First-principles data

| Formula | Space group | Functional | Mean longitudinal polar phonon [meV] |
|---|---|---|---|
| SrCa2AsN | P4/mmm, No. 123 | r²SCAN | 28 |
| gallium nitride | P42/mnm, No. 136 | r²SCAN | 89 |